Calculations on C12H12N2O7 [P2_12_12, No. 18] with r2SCAN+rVV10 yield a 2p orbital population per N atom (occupied states) of 3.6 and a VBM-referenced center of mass of the occupied N 2p partial DOS of -6.73 eV.

Calculations on SNF [P-421c] with rVV10 yield a V/N of 15 Å³/atom.

With r²SCAN, we obtain for O4PdSr2 [Pbam, No. 55] a ν of the strongest IR band of 338 cm^-1, an IR intensity of the most intense mode of 1402 km/mol, a total intensity of the IR-active modes of 4362 km/mol and a maximum polar-mode LO frequency ωLO of 594 cm^-1.

With HSE06 with spin–orbit coupling, we obtain for CB electrons in BaO5Se2 [P2_1/c, No. 14] a largest ratio of power factor to scattering time at 300 K of 13 ×10¹⁰ W/(m K² s), a largest ratio of power factor to scattering time at 600 K of 24 ×10¹⁰ W/(m K² s) and a largest ratio of power factor to scattering time at 900 K of 31 ×10¹⁰ W/(m K² s).

With r²SCAN, we obtain for Zr6Co23 [Fm-3m] a maximum atomic magnetic moment μ_max of 2.15 Bohr magnetons, a spontaneous magnetization of 1.02 T, an absolute value of the spin polarization at EF of 23 % and a FM stabilisation energy against the most favourable competing order of 54 meV per magnetic atom.

With HSE06, we obtain for a B atom occupying an O lattice site (BO) in cubic O3Sc2 [Ia-3, No. 206] an emission FWHM at 300 K for hole capture in charge state +2 of 0.66 eV.

Calculations on RuSi2Sr [P2_1/m, No. 11] with PBEsol yield a ΔEf of -0.6 eV/atom.

Calculations on CuFeCr4S8 [F-43m] with r2SCAN+U and HSE06 (remark: signs depend on the cell's orientation) yield a piezoelectric stress constant (e14) of -0.03 C m⁻².

With BLYP, we obtain for D022 NbAl3 [I4/mmm] a V/N of 17 Å³/atom.

Calculations on Cu2HgGeSe2Te2 [Amm2] with SG4 (remark: doubtful: it includes the strain energy of another functional's geometry) yield a ΔEf of -0.1 eV/atom.

Calculations on NaF(100) deposited on AgGaS2(110) with r2SCAN+rVV10 yield a work of separation of 0.276 J m-2, a minimum distance across the interface d_min of 1.89 Å and an interfacial dipole shift of -1.65 eV.

With r2SCAN+rVV10, we obtain for amorphous Zn57In29Sn9Ga5 oxide (remark: a learned potential made the glass) a mass density (ρ) of 6.172 g/cm^3, an elastic modulus (E) of 104.797 GPa, an avg. CN of cations of 4.751, an average distance between bonded atoms of 2.053 Å and an E_form of -1.665 eV/atom.